Simulation summary

CrSn2O6 in P42/mnm by LAK -> unit cell volume 205.0 Å³, number of atoms in the cell 18
ZrNb4 in C2/m by r2SCAN meta-GGA -> volume of the unit cell (10 atoms) 189.1 Å³
Pt2Ga3 in P-3m1 by PET-OMAD-S (machine-learned potential) -> conventional cell volume (Z = 1) 81.35 Å³
MgCdC12 in P6/mmm by GGA-PBEsol -> cell volume 167.3 Å³, number of formula units Z 1
CaScAl6 in P4/mmm by PET-OMat-S (machine-learned potential) -> volume of the unit cell 148.3 Å³, number of formula units Z 1, volume per atom 18.53 Å³
Mn2Fe2PtNi in Amm2 by GGA-PBEsol (remark: doubtful) -> cell volume V 137.6 Å³, number of atoms in the cell 12
ZrTe3 in P4/mmm by MACE-MPA-0 (machine-learned potential) -> conventional cell volume (4 atoms) 115.6 Å³
weberite-type Ag2MgCrF7 in Imma by r²SCAN+U -> unit cell volume (Z = 4) 571.1 Å³, volume per atom 12.98 Å³
Ni2Zn3Si in Fd-3m by r2SCAN meta-GGA -> unit cell volume (96 atoms) 1188 Å³
Cs3WMoN5 in R3c by HSE06 hybrid DFT -> unit cell volume (hexagonal axes, Z = 18) 4250 Å³, volume per atom 23.61 Å³
AgCuAl2S4 in I-4 by HSE06 hybrid DFT -> volume of the conventional unit cell 320.0 Å³, number of formula units Z 2
MgZr2Ta in Cmmm by GGA-PBEsol -> volume of the unit cell 166.4 Å³, number of atoms in the cell 8
Ti5Cu3 in Im-3m by mBEEF -> conventional cell volume 235.1 Å³, number of formula units Z 2, volume per atom 14.69 Å³
Cs2Ag2TiS4 in P4_2/mcm by vdW-DF2 -> volume of the conventional unit cell 553.3 Å³, number of formula units Z 2, volume per atom 30.74 Å³
Ag2CdSnSe4 in Fmm2 by PET-OMat-S (machine-learned potential) -> unit cell volume (32 atoms) 925.8 Å³
Sb2SiS5 in P-1 by r²SCAN+rVV10 -> unit cell volume 456.2 Å³, number of formula units Z 2, volume per atom 28.51 Å³
K4Al3Si3O12Cl sodalite by r2SCAN meta-GGA -> unit cell volume (Z = 2) 800.4 Å³
Ag3Tl2BiO6 in C2/m by MACE-MPA-0 (machine-learned potential) -> unit-cell volume (24 atoms) 420.7 Å³
CaNiRuSi2 in I-4m2 by HSE06 hybrid DFT -> unit cell volume 158.2 Å³, number of atoms in the cell 10, volume per atom 15.82 Å³
SnGeTe2 in Cm by r2SCAN meta-GGA -> volume of the unit cell 244.2 Å³, number of atoms in the cell 8, volume per atom 30.52 Å³
ZrHf2GeO8 in Cm by MACE-MPA-0+D3(BJ) (machine-learned potential) -> unit cell volume (24 atoms) 321.5 Å³, volume per atom 13.40 Å³
cubic Ca2Si by GGA-PBEsol -> cell volume 356.4 Å³, number of atoms in the cell 12
MgPb4Se5 in C2/m by r2SCAN meta-GGA -> unit cell volume (Z = 2) 554.9 Å³
HfIrPdIn in F-43m by PET-OMAD-S (machine-learned potential) -> unit cell volume 271.9 Å³, number of formula units Z 4, volume per atom 16.99 Å³